First-principles data

According to r2SCAN+rVV10, glassy 58.7In₂O₃-41.3HfO₂ (mol%) (remark: a learned potential made the glass; this method failed its lab check; its conductivities tend to be low) has a thermal conductivity (Allen-Feldman, 100 K) of 0.437 W/(m·K), a thermal conductivity (Allen-Feldman, 150 K) of 0.582 W/(m·K), a thermal conductivity (Allen-Feldman, 200 K) of 0.685 W/(m·K), a thermal conductivity (Allen-Feldman, 250 K) of 0.757 W/(m·K), a thermal conductivity (Allen-Feldman, 400 K) of 0.866 W/(m·K) and a thermal conductivity (Allen-Feldman, 500 K) of 0.899 W/(m·K).

According to r2SCAN+rVV10, glassy 57.1SiO₂-28.6BaO-14.3P₂O₅ (mol%) (remark: a learned potential made the glass; this method failed its lab check; its conductivities tend to be low) has a thermal conductivity (Allen-Feldman, 600 K) of 0.602 W/(m·K).

At the r2SCAN+rVV10 level, glassy 39.2B₂O₃-27.5Al₂O₃-33.3SiO₂ (mol%) (remark: a learned potential made the glass; this method failed its lab check; its conductivities tend to be low) shows a thermal conductivity (Allen-Feldman, 600 K) of 0.947 W/(m·K).

At the r2SCAN+rVV10 level, glassy 22.1Ga₂O₃-20.7In₂O₃-30SnO₂-27.1ZnO (mol%) (remark: a learned potential made the glass; this method failed its lab check; its conductivities tend to be low) shows a thermal conductivity (Allen-Feldman, 100 K) of 0.441 W/(m·K), a thermal conductivity (Allen-Feldman, 150 K) of 0.581 W/(m·K), a thermal conductivity (Allen-Feldman, 200 K) of 0.676 W/(m·K), a thermal conductivity (Allen-Feldman, 250 K) of 0.742 W/(m·K), a thermal conductivity (Allen-Feldman, 400 K) of 0.844 W/(m·K) and a thermal conductivity (Allen-Feldman, 500 K) of 0.874 W/(m·K).

According to r2SCAN+rVV10, glassy 45.4La₂O₃-46.2SiO₂-8.5Al₂O₃ (mol%) (remark: a learned potential made the glass; this method failed its lab check; its conductivities tend to be low) has a thermal conductivity (Allen-Feldman, 600 K) of 0.729 W/(m·K).

According to r2SCAN+rVV10, glassy 67.9SiO₂-16.7Al₂O₃-6.8B₂O₃-8.6TiO₂ (mol%) (remark: a learned potential made the glass; the cells have voids; this method failed its lab check; its conductivities tend to be low) has a thermal conductivity (Allen-Feldman, 600 K) of 1.08 W/(m·K).

According to r2SCAN+rVV10, amorphous Zr65Ti22Ta13 oxide (remark: a learned potential made the glass; this method failed its lab check; its conductivities tend to be low) has a thermal conductivity (Allen-Feldman, 100 K) of 0.473 W/(m·K), a thermal conductivity (Allen-Feldman, 150 K) of 0.683 W/(m·K), a thermal conductivity (Allen-Feldman, 200 K) of 0.837 W/(m·K), a thermal conductivity (Allen-Feldman, 250 K) of 0.946 W/(m·K), a thermal conductivity (Allen-Feldman, 400 K) of 1.12 W/(m·K) and a thermal conductivity (Allen-Feldman, 500 K) of 1.18 W/(m·K).

According to r2SCAN+rVV10, glassy Zr₀.₄₅Hf₀.₃₄Y₀.₂₁O₁.₆₇₆N₀.₁₄₆ (remark: a learned potential made the glass; this method failed its lab check; its conductivities tend to be low) has a thermal conductivity (Allen-Feldman, 100 K) of 0.445 W/(m·K), a thermal conductivity (Allen-Feldman, 150 K) of 0.623 W/(m·K), a thermal conductivity (Allen-Feldman, 200 K) of 0.750 W/(m·K), a thermal conductivity (Allen-Feldman, 250 K) of 0.840 W/(m·K), a thermal conductivity (Allen-Feldman, 400 K) of 0.979 W/(m·K) and a thermal conductivity (Allen-Feldman, 500 K) of 1.02 W/(m·K).

According to r2SCAN+rVV10, amorphous Zr53La26Ti12Si9 oxide (remark: a learned potential made the glass; this method failed its lab check; its conductivities tend to be low) has a thermal conductivity (Allen-Feldman, 600 K) of 0.998 W/(m·K).

According to r2SCAN+rVV10, glassy Ge₃₉Si₁₁S₅₀ (remark: a learned potential made the glass; this method failed its lab check; its conductivities tend to be low) has a thermal conductivity (Allen-Feldman, 600 K) of 0.247 W/(m·K).

At the r2SCAN+rVV10 level, glassy As₂₂Si₁₆Se₆₂ (remark: a learned potential made the glass; this method failed its lab check; its conductivities tend to be low) shows a thermal conductivity (Allen-Feldman, 600 K) of 0.143 W/(m·K).

According to r2SCAN+rVV10, glassy 52.6SiO₂-33.1GeO₂-7.4Al₂O₃-6.9B₂O₃ (mol%) (remark: a learned potential made the glass; this method failed its lab check; its conductivities tend to be low) has a thermal conductivity (Allen-Feldman, 600 K) of 0.841 W/(m·K).

At the r2SCAN+rVV10 level, glassy 70.1SiO₂-19.5K₂O-10.4P₂O₅ (mol%) (remark: a learned potential made the glass; this method failed its lab check; its conductivities tend to be low) shows a thermal conductivity (Allen-Feldman, 100 K) of 0.333 W/(m·K), a thermal conductivity (Allen-Feldman, 150 K) of 0.422 W/(m·K), a thermal conductivity (Allen-Feldman, 200 K) of 0.483 W/(m·K), a thermal conductivity (Allen-Feldman, 250 K) of 0.528 W/(m·K), a thermal conductivity (Allen-Feldman, 400 K) of 0.611 W/(m·K) and a thermal conductivity (Allen-Feldman, 500 K) of 0.644 W/(m·K).

At the r2SCAN+rVV10 level, glassy 44.9La₂O₃-24.6Al₂O₃-30.5SrO (mol%) (remark: a learned potential made the glass; this method failed its lab check; its conductivities tend to be low) shows a thermal conductivity (Allen-Feldman, 600 K) of 0.785 W/(m·K).

According to r2SCAN+rVV10, amorphous Al54Na25P11Si10 oxide (remark: a learned potential made the glass; this method failed its lab check; its conductivities tend to be low) has a thermal conductivity (Allen-Feldman, 100 K) of 0.469 W/(m·K), a thermal conductivity (Allen-Feldman, 150 K) of 0.661 W/(m·K), a thermal conductivity (Allen-Feldman, 200 K) of 0.795 W/(m·K), a thermal conductivity (Allen-Feldman, 250 K) of 0.890 W/(m·K), a thermal conductivity (Allen-Feldman, 400 K) of 1.05 W/(m·K) and a thermal conductivity (Allen-Feldman, 500 K) of 1.10 W/(m·K).

At the r2SCAN+rVV10 level, Si0.66Ca0.34OxNy glass (N/(N+O) = 0.52) (remark: a learned potential made the glass; this method failed its lab check; its conductivities tend to be low) shows a thermal conductivity (Allen-Feldman, 100 K) of 0.445 W/(m·K), a thermal conductivity (Allen-Feldman, 150 K) of 0.644 W/(m·K), a thermal conductivity (Allen-Feldman, 200 K) of 0.783 W/(m·K), a thermal conductivity (Allen-Feldman, 250 K) of 0.881 W/(m·K), a thermal conductivity (Allen-Feldman, 400 K) of 1.05 W/(m·K) and a thermal conductivity (Allen-Feldman, 500 K) of 1.11 W/(m·K).

At the r2SCAN+rVV10 level, amorphous In72Sn28 oxide (remark: a learned potential made the glass; this method failed its lab check; its conductivities tend to be low) shows a thermal conductivity (Allen-Feldman, 100 K) of 0.447 W/(m·K), a thermal conductivity (Allen-Feldman, 150 K) of 0.593 W/(m·K), a thermal conductivity (Allen-Feldman, 200 K) of 0.695 W/(m·K), a thermal conductivity (Allen-Feldman, 250 K) of 0.766 W/(m·K), a thermal conductivity (Allen-Feldman, 400 K) of 0.873 W/(m·K) and a thermal conductivity (Allen-Feldman, 500 K) of 0.904 W/(m·K).

According to r2SCAN+rVV10, glassy C₄₈Si₂₇H₁₅N₁₀ (density 2.221 g/cm³) (remark: a learned potential made the glass; this method failed its lab check; its conductivities tend to be low) has a thermal conductivity (Allen-Feldman, 100 K) of 0.392 W/(m·K), a thermal conductivity (Allen-Feldman, 150 K) of 0.607 W/(m·K), a thermal conductivity (Allen-Feldman, 200 K) of 0.763 W/(m·K), a thermal conductivity (Allen-Feldman, 250 K) of 0.872 W/(m·K), a thermal conductivity (Allen-Feldman, 400 K) of 1.05 W/(m·K) and a thermal conductivity (Allen-Feldman, 500 K) of 1.10 W/(m·K).

At the r2SCAN+rVV10 level, amorphous Ti48Ta25Nb7Te20 oxide (remark: a learned potential made the glass; this method failed its lab check; its conductivities tend to be low) shows a thermal conductivity (Allen-Feldman, 100 K) of 0.371 W/(m·K), a thermal conductivity (Allen-Feldman, 150 K) of 0.522 W/(m·K), a thermal conductivity (Allen-Feldman, 200 K) of 0.634 W/(m·K), a thermal conductivity (Allen-Feldman, 250 K) of 0.716 W/(m·K), a thermal conductivity (Allen-Feldman, 400 K) of 0.854 W/(m·K) and a thermal conductivity (Allen-Feldman, 500 K) of 0.900 W/(m·K).

According to r2SCAN+rVV10, glassy 79.5ZnO-20.5In₂O₃ (mol%) (remark: a learned potential made the glass; this method failed its lab check; its conductivities tend to be low) has a thermal conductivity (Allen-Feldman, 600 K) of 0.863 W/(m·K).

According to r2SCAN+rVV10, glassy Hf₀.₄₇Si₀.₃₁Zr₀.₂₂O₁.₁₅N₀.₅₆₇ (remark: a learned potential made the glass; this method failed its lab check; its conductivities tend to be low) has a thermal conductivity (Allen-Feldman, 600 K) of 0.892 W/(m·K).

At the r2SCAN+rVV10 level, glassy 78.7In₂O₃-14.8SnO₂-6.5Al₂O₃ (mol%) (remark: a learned potential made the glass; this method failed its lab check; its conductivities tend to be low) shows a thermal conductivity (Allen-Feldman, 100 K) of 0.443 W/(m·K), a thermal conductivity (Allen-Feldman, 150 K) of 0.586 W/(m·K), a thermal conductivity (Allen-Feldman, 200 K) of 0.685 W/(m·K), a thermal conductivity (Allen-Feldman, 250 K) of 0.753 W/(m·K), a thermal conductivity (Allen-Feldman, 400 K) of 0.854 W/(m·K) and a thermal conductivity (Allen-Feldman, 500 K) of 0.884 W/(m·K).

At the r2SCAN+rVV10 level, glassy 83.7SiO₂-16.3Li₂O (mol%) (remark: a learned potential made the glass; this method failed its lab check; its conductivities tend to be low) shows a thermal conductivity (Allen-Feldman, 600 K) of 1.15 W/(m·K).

According to r2SCAN+rVV10, glassy 28.6Nb₂O₅-42.9HfO₂-14.3La₂O₃-14.3TiO₂ (mol%) (remark: a learned potential made the glass; this method failed its lab check; its conductivities tend to be low) has a thermal conductivity (Allen-Feldman, 600 K) of 0.901 W/(m·K).

At the r2SCAN+rVV10 level, amorphous C50Si30H14B6 at 2.181 g/cm³ (remark: a learned potential made the glass; this method failed its lab check; its conductivities tend to be low) shows a thermal conductivity (Allen-Feldman, 600 K) of 1.11 W/(m·K).

According to r2SCAN+rVV10, glassy 73SiO₂-27GeO₂ (mol%) (remark: a learned potential made the glass; the cells have voids; this method failed its lab check; its conductivities tend to be low) has a thermal conductivity (Allen-Feldman, 100 K) of 0.433 W/(m·K), a thermal conductivity (Allen-Feldman, 150 K) of 0.573 W/(m·K), a thermal conductivity (Allen-Feldman, 200 K) of 0.664 W/(m·K), a thermal conductivity (Allen-Feldman, 250 K) of 0.728 W/(m·K), a thermal conductivity (Allen-Feldman, 400 K) of 0.840 W/(m·K) and a thermal conductivity (Allen-Feldman, 500 K) of 0.881 W/(m·K).

At the r2SCAN+rVV10 level, glassy 82SiO₂-18MgO (mol%) (remark: a learned potential made the glass; this method failed its lab check; its conductivities tend to be low) shows a thermal conductivity (Allen-Feldman, 100 K) of 0.470 W/(m·K), a thermal conductivity (Allen-Feldman, 150 K) of 0.660 W/(m·K), a thermal conductivity (Allen-Feldman, 200 K) of 0.791 W/(m·K), a thermal conductivity (Allen-Feldman, 250 K) of 0.884 W/(m·K), a thermal conductivity (Allen-Feldman, 400 K) of 1.05 W/(m·K) and a thermal conductivity (Allen-Feldman, 500 K) of 1.11 W/(m·K).

At the r2SCAN+rVV10 level, glassy Al₀.₅₄Hf₀.₄₆O₀.₇₉₄N₀.₆₂₄ (remark: a learned potential made the glass; this method failed its lab check; its conductivities tend to be low) shows a thermal conductivity (Allen-Feldman, 100 K) of 0.347 W/(m·K), a thermal conductivity (Allen-Feldman, 150 K) of 0.513 W/(m·K), a thermal conductivity (Allen-Feldman, 200 K) of 0.651 W/(m·K), a thermal conductivity (Allen-Feldman, 250 K) of 0.758 W/(m·K), a thermal conductivity (Allen-Feldman, 400 K) of 0.943 W/(m·K) and a thermal conductivity (Allen-Feldman, 500 K) of 1.00 W/(m·K).

At the r2SCAN+rVV10 level, amorphous Ti45Ta38Ba17 oxide (remark: a learned potential made the glass; this method failed its lab check; its conductivities tend to be low) shows a thermal conductivity (Allen-Feldman, 600 K) of 0.829 W/(m·K).

At the r2SCAN+rVV10 level, glassy 55Al₂O₃-29La₂O₃-16Nb₂O₅ (mol%) (remark: a learned potential made the glass; this method failed its lab check; its conductivities tend to be low) shows a thermal conductivity (Allen-Feldman, 600 K) of 1.03 W/(m·K).

According to r2SCAN+rVV10, amorphous In59Hf30Sn11 oxide (remark: a learned potential made the glass; this method failed its lab check; its conductivities tend to be low) has a thermal conductivity (Allen-Feldman, 100 K) of 0.430 W/(m·K), a thermal conductivity (Allen-Feldman, 150 K) of 0.573 W/(m·K), a thermal conductivity (Allen-Feldman, 200 K) of 0.676 W/(m·K), a thermal conductivity (Allen-Feldman, 250 K) of 0.748 W/(m·K), a thermal conductivity (Allen-Feldman, 400 K) of 0.859 W/(m·K) and a thermal conductivity (Allen-Feldman, 500 K) of 0.893 W/(m·K).

At the r2SCAN+rVV10 level, amorphous Hf41Al39Si20 oxynitride with 45% N (remark: a learned potential made the glass; this method failed its lab check; its conductivities tend to be low) shows a thermal conductivity (Allen-Feldman, 600 K) of 1.02 W/(m·K).